Computed values

compound, symmetry, theory, frequency of the highest polar LO mode [cm⁻¹]
cubic perovskite RbMnCl3, -, r2SCAN+U and HSE06, 288
calcium gold fluoride (CaAuF5), "P-1, #2", DFT-r2SCAN, 657
calcium bismuth niobium oxide (Ca2BiNbO6), "Cmc2_1, #36", DFT-r2SCAN, 843
calcium magnesium copper phosphide (Ca2Mg2CuP3), "P6_3/mmc, #194", DFT-r2SCAN, 392
manganese gallium molybdenum oxide (MnGa2MoO6), "C2/c, #15", r2SCAN+U and HSE06, 800
BaCu(SO4)2, "P-1, #2", r2SCAN and HSE06, 1233
wurtzite BeS, "P6_3mc, #186", DFT-r2SCAN, 671
manganese tantalum sulfide (MnTa2S6), "P-1, #2", r2SCAN+U+rVV10 and HSE06, 428
Ca3PN, "Pm-3m, #221", DFT-r2SCAN, 498
lanthanum indium sulfide (La3InS6), "Cmc2_1, #36", r2SCAN and r2SCAN+rVV10, 349
In2P2O7, "P2_1/c, #14", DFT-r2SCAN, 1254
A-phase VO2, "P4/ncc, #130", r2SCAN+U and PBEsol+U, 919
BiSb3Te6, "Cm, #8", r2SCAN and r2SCAN+rVV10, 168
lanthanum gallium selenide (La5GaSe8), "I-4, #82", r2SCAN and r2SCAN+rVV10, 208
barium oxide (BaO2), "C2/c, #15", DFT-r2SCAN, 372
CaCo3(P2O7)2, "P2_1/c, #14", r2SCAN+U and HSE06, 1234
SiS2, "P2_1/c, #14", r2SCAN and r2SCAN+rVV10, 623
calcium zinc molybdenum oxide (Ca2ZnMoO6), "P2_1/c, #14", DFT-r2SCAN, 753
EuHBr, "P4/nmm, #129", r2SCAN and HSE06, 1012